Simulation summary

Te3Se5 (space group Pm-3m) by SevenNet-l3i5 (machine-learned potential) -> unit cell volume 209.7 Å³, number of formula units Z 1
Sr2B5O9(OH)·H2O (space group P1) by r²SCAN -> unit cell volume 419.6 Å³, number of atoms in the cell 42
YZnGa (space group P6_3/mmc) by r²SCAN -> unit cell volume 120.6 Å³, number of formula units Z 2, volume per atom 20.10 Å³
ordered In0.5GaAl0.5O3 (space group P-1) by HSE06 -> unit cell volume (20 atoms) 221.4 Å³
Tl4HgBr6 (space group P4/mnc) by r2SCAN+rVV10 -> unit cell volume 681.8 Å³, number of formula units Z 2
HfPtNiSi2 (space group I-4m2) by HSE12 -> unit cell volume 145.0 Å³, number of formula units Z 2, volume per atom 14.50 Å³
CaIr2SiSn (space group I4mm) by PBEsol -> unit cell volume 187.2 Å³, number of atoms in the cell 10
TiNb2CN2 (space group P3m1) by HSE06 -> unit cell volume (6 atoms) 63.54 Å³
Lu3BN (space group R-3m) by r²SCAN -> unit cell volume (hexagonal axes, Z = 6) 519.3 Å³
MgZnO2 (space group P-6m2) by SevenNet-l3i5+D3(BJ) (machine-learned potential) -> unit cell volume (4 atoms) 45.36 Å³, volume per atom 11.34 Å³
Rb5CuBi2 (space group R-3m) by PBEsol -> unit cell volume (hexagonal axes) 977.8 Å³, number of atoms in the cell 24, volume per atom 40.74 Å³
Cd5STe4 (space group R3m) by LDA -> unit cell volume (hexagonal axes) 935.9 Å³, number of formula units Z 3, volume per atom 31.20 Å³
Ta2NbRu3 (space group P4/mmm) by r²SCAN -> unit cell volume (6 atoms) 95.40 Å³
Sr2CdInBi4 (space group I-4m2) by LDA -> unit cell volume 465.8 Å³, number of formula units Z 2
YTiSiH (space group P4/nmm) by r²SCAN -> unit cell volume (8 atoms) 126.5 Å³
AlSiCN (space group Pca2_1) by HSE06 -> unit cell volume (16 atoms) 165.6 Å³
ordered Ge0.5Si0.5Se2 (space group I-4) by r²SCAN -> unit cell volume (48 atoms) 2599 Å³
Rh5NiAl4 (space group P4/mmm) by MACE-MPA-0 (machine-learned potential) -> unit cell volume 134.0 Å³, number of formula units Z 1, volume per atom 13.40 Å³
Sr2RhHfO6 (space group C2/m) by r²SCAN -> unit cell volume 256.4 Å³, number of formula units Z 2
cubic SrSnO3 (space group Pm-3m) by PBE -> unit cell volume (Z = 1) 69.53 Å³
Au2Al2Se3Te (space group C2) by PET-OMAD-S (machine-learned potential) -> unit cell volume (16 atoms) 396.1 Å³
ordered Sn0.5Si0.5O2 (space group P321) by r²SCAN -> unit cell volume (12 atoms) 233.1 Å³
LaScAl4 (space group Pmma) by PBEsol -> unit cell volume 238.1 Å³, number of atoms in the cell 12, volume per atom 19.84 Å³
Ni4GeSi (space group P-6m2) by PW91 -> unit cell volume 69.27 Å³, number of formula units Z 1, volume per atom 11.55 Å³
pyrochlore Lu2V2O7 by r2SCAN+U -> unit cell volume (88 atoms) 971.5 Å³
BaCO3 (space group R3m) by optB86b-vdW -> unit cell volume (hexagonal axes, 15 atoms) 218.7 Å³, volume per atom 14.58 Å³
ZrS2 (space group R-3m) by rVV10 -> unit cell volume (hexagonal axes, 9 atoms) 212.6 Å³
InGaAl3As5 (space group R3m) by GFN1-xTB (tight binding) -> unit cell volume (hexagonal axes) 688.6 Å³, number of formula units Z 3
ordered PbS0.5Se0.5 (space group R-3m) by PBE -> unit cell volume (hexagonal axes) 341.0 Å³, number of atoms in the cell 12
PaI5Br (space group Imm2) by r2SCAN+rVV10 -> unit cell volume (Z = 2) 665.4 Å³
Ni2ZnAs2 (space group R3m) by r2SCAN+rVV10 -> unit cell volume (hexagonal axes, Z = 6) 431.1 Å³, volume per atom 14.37 Å³
ScCrB4 (space group P6/mmm) by r²SCAN -> unit cell volume 52.74 Å³, number of formula units Z 1, volume per atom 8.790 Å³